DFT results

## rhombohedral LiGd<sub>4</sub>Sn<sub>15</sub> in R-3m
PBE+U results
unit cell volume (hexagonal axes, 60 atoms): 1591 Å³

## tetragonal BaPbRu<sub>2</sub>O<sub>6</sub> in I-42m
MACE-MPA-0 (machine-learned potential) results
unit-cell volume: 262.8 Å³
number of formula units Z: 2
volume per atom: 13.14 Å³

## rhombohedral K<sub>4</sub>NaPa<sub>3</sub>S<sub>8</sub> in R-3m
r2SCAN+rVV10 results
cell volume (hexagonal axes): 1259 Å³
number of atoms in the cell: 48

## monoclinic Ba<sub>5</sub>Se<sub>3</sub>STe in Cm
PET-OMAD-S (machine-learned potential) results
volume of the conventional unit cell: 718.6 Å³
number of formula units Z: 2

## rhombohedral NbCoSi in R-3m
MACE-MPA-0 (machine-learned potential) results
unit cell volume (hexagonal axes): 272.4 Å³
number of atoms in the cell: 18

## rhombohedral LuMoN<sub>3</sub> in R3c
SevenNet-0 (machine-learned potential) results
cell volume V (hexagonal axes, 30 atoms): 383.1 Å³

## TiRh in P4/mmm
MACE-MPA-0 (machine-learned potential) results
conventional cell volume: 29.84 Å³
number of atoms in the cell: 2

## HfWN3 in Cmcm
r²SCAN results
unit cell volume (20 atoms): 210.8 Å³

## monoclinic lead(II) chromate
AM05 results
cell volume: 359.8 Å³
number of formula units Z: 4

## BaNi2Fe2N4 in P4/nbm
r²SCAN results
cell volume V: 260.8 Å³
number of atoms in the cell: 18

## orthorhombic lead zirconium oxide in Amm2
SevenNet-l3i5 (machine-learned potential) results
unit cell volume (Z = 2): 152.4 Å³

## tetragonal LiTiO<sub>2</sub> in I4<sub>1</sub>/amd
r²SCAN results
volume of the unit cell: 137.9 Å³
number of formula units Z: 4

## tetragonal thallium monosulfide in I4/mcm
r²SCAN results
volume of the unit cell (Z = 16): 800.9 Å³

## rhombohedral Cd<sub>2</sub>Zn<sub>2</sub>S<sub>3</sub>Se in R3m
LDA results
unit cell volume (hexagonal axes): 530.2 Å³
number of formula units Z: 3
volume per atom: 22.09 Å³

## Ta7Pd6 in R-3m
MACE-MPA-0 (machine-learned potential) results
unit-cell volume (hexagonal axes, 39 atoms): 650.5 Å³

## triclinic Fe<sub>7</sub>Ti<sub>3</sub>O<sub>15</sub> in P-1
r2SCAN+U results
unit cell volume: 521.5 Å³
number of formula units Z: 2

## monoclinic Pd<sub>4</sub>PtNi<sub>5</sub> in C2/m
SevenNet-0 (machine-learned potential) results
volume of the conventional unit cell (Z = 2): 266.0 Å³
volume per atom: 13.30 Å³

## orthorhombic K<sub>2</sub>SrWO<sub>5</sub> in Imm2
PBEsol results
unit cell volume (18 atoms): 306.0 Å³

## tetragonal CrMn<sub>2</sub>Ir in P4/mmm
r²SCAN results
cell volume V: 56.04 Å³
number of formula units Z: 1

## tetragonal TbNi2P2 in I4/mmm, tetragonal
r²SCAN results
volume of the conventional unit cell: 139.5 Å³
number of formula units Z: 2

## tetragonal strontium monoxide in P4<sub>2</sub>/mnm
r²SCAN results
unit cell volume (8 atoms): 180.6 Å³

## rhombohedral AuCNS in R3m
rev-vdW-DF2 results
volume of the unit cell (hexagonal axes, 12 atoms): 252.9 Å³

## orthorhombic discandium trisulfide in Fddd
r²SCAN results
volume of the conventional unit cell: 1709 Å³
number of atoms in the cell: 80

## rhombohedral CsLuS<sub>2</sub> in R-3m
r2SCAN+rVV10 results
volume of the conventional unit cell (hexagonal axes): 327.5 Å³
number of formula units Z: 3

## hexagonal Ni<sub>2</sub>Sn<sub>3</sub> in P6<sub>3</sub>/mmc
r²SCAN results
unit cell volume (10 atoms): 187.1 Å³

## tetragonal CaMnSO<sub>2</sub> in P4/mmm
LDA results
conventional cell volume: 63.57 Å³
number of atoms in the cell: 5

## trigonal Co<sub>6</sub>Ag in P-3m1
PBEsol results
cell volume V: 158.7 Å³
number of atoms in the cell: 14

## rhombohedral Cu<sub>2</sub>SnSb in R-3m
LDA results
cell volume V (hexagonal axes, Z = 3): 222.5 Å³

## Li2RhGa in F-43m
LDA results
cell volume V (Z = 4): 200.4 Å³

## trigonal TiSiC<sub>2</sub> in P3m1
PBE results
conventional cell volume: 94.34 Å³
number of atoms in the cell: 8

## orthorhombic Sn<sub>2</sub>P<sub>2</sub>TeSe in Imm2
PET-OMat-S (machine-learned potential) results
unit cell volume: 314.1 Å³
number of formula units Z: 2

## orthorhombic CdSiAsP in I2<sub>1</sub>2<sub>1</sub>2<sub>1</sub>
MACE-MPA-0 (machine-learned potential) results
unit cell volume (16 atoms): 371.3 Å³